Computed values

crystal	space group	system	functional	remark	result	experiment
F6InThTl	P-6, hexagonal	-	r²SCAN	-	direction-averaged optical dielectric constant 3.336; mean long-wavelength refractive index 1.827	-
corundum-type indium oxide	-	-	GGA-PBEsol	doubtful	direction-averaged optical dielectric constant 5.152; mean long-wavelength refractive index 2.270	In2O3 (Ia-3): electronic permittivity 4.08 (single crystal), refractive index 2.043 (single crystal, at 800 nm)
BBa2GaK2O6	Cm, monoclinic	-	GGA-PBEsol	-	direction-averaged optical dielectric constant 3.353; mean long-wavelength refractive index 1.831	-
AcNa2STe3Y	Pm, monoclinic	-	GGA-PBEsol	-	direction-averaged optical dielectric constant 6.754; mean long-wavelength refractive index 2.599	-
Cl8InK2Tl	I-4, tetragonal	-	r²SCAN+D3(BJ)-ATM	-	direction-averaged optical dielectric constant 2.749; mean long-wavelength refractive index 1.658; double refraction (ne − no) -0.011	-
AsS3Tl3	R3m, rhombohedral	+0.8% biaxial strain in the (0001) plane	GGA-PBEsol	doubtful	direction-averaged optical dielectric constant 11.19; mean long-wavelength refractive index 3.345	-
Al2GaLuO6	R3m, rhombohedral	-	r²SCAN+D3(BJ)-ATM	-	direction-averaged optical dielectric constant 3.610; mean long-wavelength refractive index 1.900; double refraction (ne − no) -0.049	-
AlF4Ga3O4	P-6m2, hexagonal	-	GGA-PBEsol	-	direction-averaged optical dielectric constant 3.004; mean long-wavelength refractive index 1.733; double refraction (ne − no) -0.044	-